Calculated properties

r2SCAN+rVV10 run on Rb2VBrCl6 (space group C2, monoclinic) finished: electron DOS mass mde = 7.6 mₑ, conduction-band effective DOS at 300 K = 5.3e+20 cm^-3, splitting between the lowest CB and the next like-spin CB = 0.17 eV, effective hole mass = 46 mₑ, hole density-of-states effective mass = 14 mₑ, effective density of states in the valence band at 300 K = 1.3e+21 cm^-3
HSE06 + spin-orbit coupling run on Bi2AsS2 (space group C2/m) finished: undoped electrical conductivity over relaxation time at 300 K = 0.14 ×10¹⁸ per Ω m s, undoped electrical conductivity over relaxation time at 600 K = 1.1 ×10¹⁸ per Ω m s, undoped electrical conductivity over relaxation time at 900 K = 2.8 ×10¹⁸ per Ω m s
r2SCAN run on SnNb5Se8 (space group C2/m, monoclinic) finished: occupation n_5s per Sn atom = 1.9, EF-referenced center of mass of the occupied Sn 5s partial DOS = -6.86 eV, occupation n_5p per Sn atom = 1.8, occupation n_4d per Nb atom = 4.2, EF-referenced center of mass of the occupied Nb 4d partial DOS = -2.97 eV, occupation n_4p per Se atom = 4.3
r2SCAN run on Dy2Hg3Sn3 (space group Pmmm, orthorhombic) finished: r2SCAN plasma frequency = 5.67 eV, r2SCAN square-wire resistivity ρ (w = 8 nm, T = 300 K) = 40.3 uOhm cm, Ziman resistivity ρe-ph at T = 77 K (r²SCAN) = 6.21 uOhm cm, Drude transport lifetime τtr at T = 300 K = 5.54 fs, temperature coefficient of resistivity (TCR) due to electron-phonon scattering at 300 K, calculated with r2SCAN = 0.340 % per K, resistivity anisotropy ρ_max/ρ_min (r2SCAN) = 1.17
r2SCAN run on Fe5Se4 (space group I4/m) finished: magnetization M = 0.00 μ_B/atom
rVV10 run on SrCa2SiCl2 (space group Immm), on the lattice of SrPb2SiCl2 finished: lowest zone-centre optic mode frequency (negative when imaginary) = -51.03 cm^-1
r2SCAN+U shifted to the HSE06 gap run on LiInUBr6 (space group P-31c, trigonal) finished: n∞ = 1.93, ε_inf = 3.71, refractive index at a wavelength of 589 nm = 2.03, Δn (long-wavelength limit) = 0.012, optical birefringence at 589 nm = 0.020, energy at which direct absorption first reaches 1 per micrometre = 2.37 eV
r2SCAN and r2SCAN+rVV10 run on W7MoSe16 (space group P-6m2) (remark: signs depend on the cell's orientation) finished: r22 (electronic contribution) = -0.04 pm/V